## La2Re3B7 (Pcca)
r2SCAN meta-GGA results
number of 2p electrons per boron atom in filled states: 2.4
DOS-weighted average of E − E_F over occupied B 2p states: -4.56 eV

## BaAu2Ga5 (C2/m)
r2SCAN meta-GGA results
number of 4p electrons per gallium atom in filled states: 2.2
DOS-weighted average of E − E_F over occupied Ga 4p states: -3.71 eV

## ScTiZnGa (F-43m)
r2SCAN meta-GGA results
number of 4s electrons per gallium atom in filled states: 1.3
DOS-weighted average of E − E_F over occupied Ga 4s states: -6.98 eV
number of 4p electrons per gallium atom in filled states: 2.9
DOS-weighted average of E − E_F over occupied Ga 4p states: -2.75 eV

## LaYPSe (R3m, no. 160)
r2SCAN+rVV10 results
number of 4p electrons per selenium atom in filled states: 4.6
DOS-weighted average of E − E_F over occupied Se 4p states: -4.38 eV

## Ba3ScB9O18 (P63/m, no. 176)
r2SCAN meta-GGA results
number of 2p electrons per oxygen atom in filled states: 5.0
occupied O 2p band center relative to the valence band maximum: -2.73 eV

## Mg10TiSnO8(BO3)4 (C2/m, no. 12)
r2SCAN meta-GGA results
number of 2p electrons per boron atom in filled states: 1.0
occupied B 2p band center relative to the valence band maximum: -4.30 eV
number of 2p electrons per oxygen atom in filled states: 5.2
occupied O 2p band center relative to the valence band maximum: -2.19 eV

## Hf2PdSb3 (P-4m2, no. 115)
r2SCAN meta-GGA results
number of 5d electrons per hafnium atom in filled states: 3.1
DOS-weighted average of E − E_F over occupied Hf 5d states: -2.39 eV
number of 4d electrons per palladium atom in filled states: 9.3
DOS-weighted average of E − E_F over occupied Pd 4d states: -3.28 eV
number of 5s electrons per antimony atom in filled states: 1.6
DOS-weighted average of E − E_F over occupied Sb 5s states: -9.45 eV

## ZrRuSn (P4/nmm)
r2SCAN meta-GGA results
number of 5p electrons per tin atom in filled states: 2.9
DOS-weighted average of E − E_F over occupied Sn 5p states: -2.92 eV